DFT results

compound	symmetry	method	remark	result
ZnBeTe2	I-42d	r²SCAN	-	magnetic moment 0.00 μB per formula unit
MnCo2Ir2ZnGa2	No. 99	r²SCAN	another spin order may be lower	total spin moment 5.28 μB per formula unit
UCu2Ge2	No. 139	r²SCAN	other calculations of this phase find no net moment	net moment per formula unit 2.75 μB
AgAl2	I4/mcm	r²SCAN	-	magnetic moment per formula unit 0.00 μB
Sr2Pd2O5	No. 14	r²SCAN	-	net magnetic moment 0.00 μB/formula unit
NaCaAlF6	No. 149	r²SCAN	-	net moment per formula unit 0.00 μB
Co4Ag3	No. 166	r²SCAN	another spin order may be lower	total spin moment 7.55 μB/formula unit
In2Te4S	No. 2	r2SCAN+rVV10	-	net magnetic moment 0.00 μB/formula unit
Ti4Sn14IrAsO40	P-1	r2SCANh	-	magnetic moment 0.00 μB per formula unit
Cs3Mo5RuSb3Se3	No. 38	r2SCAN+rVV10	-	net moment 0.00 μB/formula unit
Sn2Te3	R-3m	vdW-DF3-opt2	-	total magnetic moment 0.00 μB per formula unit
Ge31Si	No. 217	r²SCAN	-	magnetic moment per formula unit 0.00 μB
BaSbTe2	No. 123	PBEsol	-	magnetic moment per formula unit 0.00 μB
PtGeAs	No. 14	HSE06	-	net magnetic moment 0.00 μB/formula unit
VSnGe	P3112	r²SCAN	another spin order may be lower	net magnetisation 0.77 μB per formula unit
Pt3Zn	No. 10	PBEsol	-	total spin moment per formula unit 0.00 μB